Simulation summary

Crystal  Symmetry  System  Functional  Phonon thermal conductivity along the a axis [W/m·K]  b-axis lattice thermal conductivity [W/m·K]  κL along c [W/m·K]
InGaAs2  I-42d  at 600 K  r²SCAN+rVV10  7.7  7.7  6.9
Ca2NbWN5  Cmc21  at 300 K  r2SCAN  8.8  2.1  3.1